## Ti₂WPt (P4/mmm, tetragonal)
r²SCAN results
ε1 at 633 nm: -8.1
imaginary part of the dielectric function at 633 nm: 29

## GaAl2NP2 (Cm)
PET-MAD-S 1.6 (machine-learned potential) results
lowest zone-center optical phonon frequency (negative if imaginary): 141.4 cm⁻¹

## SrAu₁₀Al₂ (Fmmm, orthorhombic)
r²SCAN results
minimum Au–Al interatomic distance: 2.66 Å
dNN(Au–Au): 2.76 Å
minimum Sr–Au interatomic distance: 3.15 Å

## KSmF₄ (Pnma, orthorhombic), calculated at 600 K
r²SCAN results
heat-carrier mean free path (median): 6.5 nm
median group velocity of heat-carrying phonons: 2.4 km s⁻¹
median relaxation time τ of the heat carriers: 2.6 ps

## vanadyl phosphate (P4/n, tetragonal)
r²SCAN with spin–orbit coupling results
intrinsic a-axis thermopower at 900 K: 557 uV/K
undoped thermopower at 900 K with ∇T along c: 274 uV/K

## LuAl (Pm3̄m, cubic), uniaxial strain ε = -0.8% along [001]
optB86b-vdW results
calculated band gap: 0.00 eV

## AgGa₂AsSe₂ (I4̄m2, tetragonal)
HSE06 with spin–orbit coupling results
intrinsic σ/τ at 600 K: 0.00083 ×10¹⁸ per Ω m s
intrinsic σ/τ at 900 K: 0.027 ×10¹⁸ per Ω m s

## InAl₃N₄ (P4̄3m, cubic), temperature: 300
HSE results
HSE06 lattice thermal conductivity κ_lat in the c direction at room temperature from the phonon Boltzmann equation: 103.14 W/(m·K)